Crystal; Theory; Remark; Result
K2PtCl6(100) (Fm-3m)/HfO2(001) (Pbca) stack; r2SCAN+rVV10 with HSE06 band edges; -; "Ev(K2PtCl6) - Ev(HfO2) 0.49 eV; Ec(K2PtCl6) - Ec(HfO2) -2.60 eV"
RbAgO(100) (I4/mmm)/CuInSe2(103) (I-42d) stack; r2SCAN+rVV10 with HSE06 band edges; -; "Ev(RbAgO) - Ev(CuInSe2) -0.526 eV; Ec(RbAgO) - Ec(CuInSe2) 1.61 eV"
ZrO2(111) (Fm-3m)/YI3(0001) (R-3) stack; r2SCAN+rVV10 with HSE06 band edges; -; "Ev(ZrO2) - Ev(YI3) -0.537 eV; Ec(ZrO2) - Ec(YI3) 1.08 eV"
RbSmSe2(10-11) (R-3m)/GaAs(110) (F-43m) stack; r2SCAN+rVV10 with HSE06 band edges; 4f levels left out; "Ev(RbSmSe2) - Ev(GaAs) -0.120 eV; Ec(RbSmSe2) - Ec(GaAs) 1.09 eV"
Fm-3m SrF2(111) on P63/m Ba4Ta2O9(0001); r2SCAN+rVV10 with HSE06 band edges; -; "Ev(SrF2) - Ev(Ba4Ta2O9) -4.99 eV; Ec(SrF2) - Ec(Ba4Ta2O9) -1.52 eV"
BaO(100) (Fm-3m)/HgF2(100) (Fm-3m) stack; r2SCAN+rVV10 with HSE06 band edges; -; "Ev(BaO) - Ev(HgF2) 1.74 eV; Ec(BaO) - Ec(HgF2) 2.49 eV"
Cu2HgSiS4(110) (Pmn2_1)/Ba4Ta2O9(10-12) (P6_3/m) stack; r2SCAN+rVV10 with HSE06 band edges; -; "Ev(Cu2HgSiS4) - Ev(Ba4Ta2O9) 1.93 eV; Ec(Cu2HgSiS4) - Ec(Ba4Ta2O9) -2.03 eV"
Pmc21 AlInN2(110) [wurtzite (10-10)] on P63/mmc TlInS2(0001); r2SCAN+rVV10 with HSE06 band edges; -; "Ev(AlInN2) - Ev(TlInS2) -0.98 eV; Ec(AlInN2) - Ec(TlInS2) 0.75 eV"